Computed values

[r2SCAN+rVV10] scheelite-type ZrGeO4: formation energy = -2.88 eV per atom
[PBE] tetragonal Al1 Mn2 Rh4 Si1 (P4/mmm): volume = 13.6 Å³ per atom
[PBEsol] cubic La1 Pb3 (Pm-3m), at a pressure of 2 GPa: Poisson's ratio (Hill average) = 0.311, longitudinal speed of sound in a polycrystal = 3.005 km/s, transverse speed of sound in a polycrystal = 1.572 km/s, elastic Debye temperature = 172.2 K
[r2SCAN] orthorhombic Ag1 N1 O3 (Ama2): density = 4.27 g/cm³, energy above competing phases = 23 meV/atom, cohesive energy = 3.51 eV/atom; vs observed: Ag1 N1 O3 (Pbca): density 4.35 g/cm³ (298 K)
[PBEsol] rock-salt ZrC (Fm-3m), +2.25% biaxial strain in the (001) plane, other dimensions held: density of states within about 0.2 eV of the Fermi level = 0.156 states/eV per atom, mean Fermi velocity = 5.462 10⁵ m/s, Drude plasma energy (mean over directions) = 3.169 eV, Drude plasma energy (in the basal plane) = 3.194 eV, Drude plasma energy (along c) = 3.119 eV, resistivity times mean free path, ρλ (mean over directions) = 30.91 10⁻¹⁶ Ω m²
[r2SCAN+rVV10] rhombohedral ordered ZnTe0.5Se0.5 (R3m) (remark: without LO-TO splitting): highest zone-center phonon = 214 cm⁻¹
[r2SCAN] hexagonal As1 Ge1 Ni2 (P-6m2): density = 7.93 g/cm³, energy above competing phases = 5 meV/atom, cohesive energy = 4.29 eV/atom, states at Fermi level = 0.58 per eV per atom
[r2SCAN] BaZn2Al2 (I4/mmm): volume = 22.2 Å³ per atom
[r2SCAN+rVV10] orthorhombic Eu1 H2 (Pnma): density = 6.51 g/cm³, energy above competing phases = -49 meV/atom, cohesive energy = 3.07 eV/atom
[TPSS] rhombohedral Ru1 Ti1 (R-3m): calculated band gap = 0.00 eV; vs observed: Ru1 Ti1 (B2, Pm-3m): band gap 0 eV (a metal, no gap)
[PBE+D3(BJ)] tetragonal Cd2 Mg1 Te3 (I-4m2): electron effective mass = 0.11 electron masses
[LDA] cubic Ru1 Si1 W1 (F-43m): Poisson's ratio (Hill average) = 0.345, longitudinal speed of sound in a polycrystal = 5.792 km/s, transverse speed of sound in a polycrystal = 2.819 km/s, elastic Debye temperature = 376.2 K
[r2SCAN+rVV10] tetragonal Li1 N1 Na1 (I4/mmm): density = 1.46 g/cm³, energy above competing phases = 284 meV/atom, cohesive energy = 2.52 eV/atom, states at Fermi level = 0.23 per eV per atom
[LDA] tetragonal Pb1 Sn1 Te2 (P4/mmm) (remark: doubtful: it includes the strain energy of another functional's geometry): energy of mixing from PbTe and SnTe in the Fm-3m structure = 6.563 meV/atom
[PBEsol] rock-salt ScP (Fm-3m): Drude plasma energy (mean over directions) = 3.230 eV, resistivity times mean free path, ρλ (mean over directions) = 35.37 10⁻¹⁶ Ω m², Poisson's ratio (Hill average) = 0.235, longitudinal speed of sound in a polycrystal = 7.463 km/s, transverse speed of sound in a polycrystal = 4.392 km/s, elastic Debye temperature = 552.2 K
[the study of doping limits (r2SCAN+rVV10, against HSE06's band edges)] Ruddlesden-Popper Ba2SnO4: p-type doping limit above the valence-band top = 0.65 eV, n-type doping limit below the conduction-band bottom = -0.02 eV
[r2SCAN] rhombohedral Nb1 O7 V2 (R-3m): largest atomic moment = 0.30 μB, magnetisation = 0.06 T, size of the spin polarisation at Fermi level = 95 %, lead of parallel spins over the best other order = 8 meV per magnetic atom
[r2SCAN+rVV10] monoclinic Cl7 Cs2 Nb3 O5 (C2/c): shear modulus = 19 GPa, Young's modulus = 47 GPa
[PBEsol] tetragonal Hf2 Si1 (I4/mcm): volume = 18.2 Å³ per atom
[r2SCAN+rVV10] orthorhombic I2 N1 Ta1 (Imm2): density = 6.72 g/cm³, energy above competing phases = 427 meV/atom, cohesive energy = 4.43 eV/atom
[diffusion Monte Carlo on cohesion (with LDA's fixed nodes)] rhombohedral Be2 H1 P1 (R-3m): cohesive energy by diffusion Monte Carlo = 3.23 eV per atom
[r2SCAN] LiAlSi (F-43m): calculated band gap = 0.31 eV
[r2SCAN] cubic Co1 Mn1 Pd1 Ti1 (F-43m): density = 7.87 g/cm³, energy above competing phases = 108 meV/atom, cohesive energy = 4.55 eV/atom, states at Fermi level = 0.68 per eV per atom
[r2SCAN+rVV10] Li2B2S5 (Cmcm): formation energy = -0.82 eV per atom
[PBE] orthorhombic O3 Re1 (Cmcm): magnetic moment = 0.00 μB per atom
[PET-OMat-S (machine-learned potential)] tetragonal Al2 B1 P3 (I-4m2), ε_[100] = +1%, uniaxial: mean lattice thermal conductivity at 300 K = 43.59 W/(m K), lattice thermal conductivity across the c axis at 300 K = 47.62 W/(m K), mean lattice thermal conductivity at 300 K with a single isotope of each element = 43.92 W/(m K)
[r2SCAN] rhombohedral Cr1 Li1 Se2 (R-3m): density = 4.85 g/cm³, cohesive energy = 3.63 eV/atom
[PBE+D3(BJ)] orthorhombic Au2 O4 S1 (Fddd), nanosheet, 2-layer: cleavage energy = 0.33 J/m²
[r2SCAN] tetragonal Cu3 O4 (P4/m): magnetic moment = 0.00 μB per atom
[PBE] hexagonal Be3 Cu2 Li1 (P6/mmm): calculated band gap = 0.00 eV
[PBE] monoclinic Cu1 Hf2 Ni1 (Pm), NSP calculation: formation energy = -0.30 eV per atom
[HSE06] orthorhombic Ba2 Nb1 O6 Rh1 (Cmcm): calculated least direct gap = 1.81 eV